Computed values

r²SCAN gives ScMgAu2Si2 [P-6m2] a second-order elastic constant C11 of 222 GPa, a second-order elastic constant C12 of 95.7 GPa, a second-order elastic constant C13 of 62.5 GPa, a second-order elastic constant C33 of 150 GPa and a second-order elastic constant C44 of 55.7 GPa.
HSE06 gives Ti2CuZn3 [R-3m] a ΔH_f of -0.2 eV per atom.
r²SCAN predicts that Sc2Al3Si2 [C2/m] has a scandium 3d occupation number per atom of 2.1, a band center ε_3d − E_F of occupied Sc states of -2.07 eV, an aluminum 3p occupation number per atom of 2.2, a band center ε_3p − E_F of occupied Al states of -4.09 eV, a silicon 3p occupation number per atom of 3.1 and a band center ε_3p − E_F of occupied Si states of -3.87 eV.
r2SCAN+rVV10 gives CsInNpBr6 [P312] an absolute value of the spin moment μ_S at the Np site (SOC included) of 2.86 Bohr magnetons.
HSE06+SOC predicts that the Ga0.875In0.125Sb/In0.0625Al0.4375Ga0.5As0.375Sb0.625 heterojunction, (001) orientation, at the in-plane lattice constant of InAs has a band offset CBM(second layer) − CBM(first layer) of 0.0786 eV, a band offset VBM(first layer) − VBM(second layer) of 0.384 eV, a calculated band gap of the first layer of 0.468 eV and a calculated band gap of the second layer of 0.930 eV.
r²SCAN predicts that Ca3Pa2PuP6 [C2/m] has a net magnetization of 0.5 Bohr magnetons per atom.
the bands' velocities (r2SCAN, with PBEsol's spin-orbit correction) gives Hf3SiN2 [P6_3/mmc] (spin-orbit: if heavy) a r2SCAN plasma energy including any spin-orbit correction of 4.26 eV.
vdW-DF-cx gives Cu2GeS4 [I-42m] a density of states within about 0.2 eV of the Fermi energy of 0.779 states/eV per atom.
r²SCAN predicts that C12H24CaCl2N6O7 [C2] has a powder SHG coefficient of 0.34 pm/V, a largest nonlinear optical coefficient d with fundamental and second harmonic polarised in the same direction of 0.59 pm/V and a Miller's ratio of 0.092 pm/V.
r2SCAN+rVV10 gives BaI2(001) with a TlI(010) overlayer an ideal work of separation (W_sep) of 0.306 J/m^2, a smallest cross-interface atomic separation of 3.36 Å and an interfacial dipole of -0.278 eV.
r2SCAN+rVV10 shifted to the HSE06 gap gives Cs4Li2BiSb [P-6m2] a long-wavelength refractive index of 2.67, an electronic part of the relative permittivity (ε_el) of 7.16, a refractive index at 589 nm of 3.05, a static electronic birefringence of 0.099, a birefringence Δn at 589 nm of 0.827 and a direct absorption edge (α = 1 μm⁻¹) of 1.28 eV.
HSE06+SOC gives electrons in AgIn2SbTe2 [Cmc21] a maximum power factor divided by relaxation time at 300 K with a Seebeck coefficient magnitude of at least 100 μV/K of 1.0 ×10¹⁰ W/(m K² s).
r²SCAN gives AgCuS2 [Pmmm] a Bader volume averaged over Ag sites of 20.3 Å³, a Bader volume averaged over Cu sites of 14.6 Å³ and a Bader volume averaged over S sites of 22.9 Å³.
r²SCAN predicts that Pt4Cu3Sn [I4/mmm] has a bulk modulus B_0 of 207 GPa.
r²SCAN gives Pr2NiAs2 [P6_3/mmc] a volume per atom of 23 A^3/atom.
r2SCAN+U gives CoSn(BO3)2 [R-3] a per-axis rms displacement of Co atoms from equilibrium at 0 K of 0.040 Å, a per-axis rms displacement of Sn atoms from equilibrium at 0 K of 0.030 Å, a per-axis rms displacement of B atoms from equilibrium at 0 K of 0.050 Å and a per-axis rms displacement of O atoms from equilibrium at 0 K of 0.052 Å.
PBEsol predicts that MoPt2-type WPt2 (remark: without LO-TO splitting) has a maximum zone-center phonon frequency (no LO-TO splitting) of 190 1/cm.
r²SCAN gives MoPd4Pt3 [Pmmn] a molybdenum 4d occupation number per atom of 5.0, a band center ε_4d − E_F of occupied Mo states of -3.36 eV, a palladium 4d occupation number per atom of 9.2, a band center ε_4d − E_F of occupied Pd states of -2.81 eV, a platinum 5d occupation number per atom of 8.9 and a band center ε_5d − E_F of occupied Pt states of -3.69 eV.
r2SCAN+rVV10 predicts that Y3BiO6 [Pca2_1] has a ρ of 6.18 g/cm3, a signed distance to the hull of all other phases (positive above) of 42 meV per atom and a cohesive energy of 6.51 eV per atom.
r2SCAN with hybrid band edges predicts that the interface between amorphous Zn0.9Al0.1O1.05 and GaN (remark: a learned potential made the glass) has a band offset VBM(semiconductor) − VBM(insulator) of 0.625 eV.
r²SCAN predicts that Mg3RhAg2 [P-3m1] has a volume per atom of 17 A^3/atom.
PBEsol predicts that delafossite silver aluminium oxide [R-3m] (at 12 GPa) (remark: doubtful: the k-mesh, or the interpolation on it, may be too coarse) has an orientation-averaged linear thermal expansion coefficient α_L(300 K) of 4.530 ppm/K and a Gruneisen gamma at 300 K of 1.052.
r²SCAN predicts that potassium dititanate [C2/m] has a potassium 3p occupation number per atom of 6.0, an occupied K 3p band center relative to the valence band maximum of -11.63 eV, a titanium 3d occupation number per atom of 2.1, an occupied Ti 3d band center relative to the valence band maximum of -2.35 eV, an oxygen 2p occupation number per atom of 5.0 and an occupied O 2p band center relative to the valence band maximum of -1.63 eV.
r2SCAN+rVV10 predicts that Ag5PuBr12 [C2/m] has a net magnetization of 0.0 Bohr magnetons per atom.
PET-OMat-S (machine-learned potential) gives MgCr3VSe8 [R3m] a G_H of 21.05 GPa, a Young's modulus (Voigt–Reuss–Hill average) of 55.09 GPa, an elastic modulus C11 of 81.64 GPa, an elastic modulus C12 of 38.41 GPa, an elastic modulus C13 of 28.07 GPa and an elastic modulus C33 of 80.52 GPa.
r2SCAN+D3(BJ) predicts that Ta2SnS2Se4 [P3m1] has a density of states within about 0.2 eV of the Fermi energy of 0.527 states/eV per atom.
r2SCAN+rVV10 predicts that C10H10Cl6N2O2U [P-1] has a second-order elastic constant C45 of 2.4 GPa, a second-order elastic constant C46 of -3.8 GPa and a second-order elastic constant C56 of -2.0 GPa.
r2SCAN with HSE06 band edges gives a N_Se center in ordered BeSe0.5S0.5 [I-42d] a (0/−) level relative to the valence band maximum of 0.14 eV and a (0/−) level's depth below the conduction band minimum of 3.56 eV.
r²SCAN predicts that Y3IrAl3SnSi [P-6] has a ΔH_f of -0.9 eV per atom.
PBEsol+DMFT predicts that MgNiSi3 [C2/m] has a largest lasting magnetic moment of any d shell in the paramagnetic regime of 0.019 Bohr magnetons and a maximum equal-time d-shell moment of 0.922 Bohr magnetons.
r²SCAN gives Sr2Au4In5 [Immm] a gold 5d occupation number per atom of 9.7, a band center ε_5d − E_F of occupied Au states of -4.69 eV, an indium 5s occupation number per atom of 1.3, a band center ε_5s − E_F of occupied In states of -5.49 eV, an indium 5p occupation number per atom of 2.3 and a band center ε_5p − E_F of occupied In states of -3.02 eV.
r2SCAN+U predicts that Na2ZnU2(C2O4)6·4H2O [P-1] has a size of the Zn NMR quadrupolar coupling C_Q of 7.07 MHz and a highest nuclear quadrupole resonance frequency of zinc of 1.98 MHz.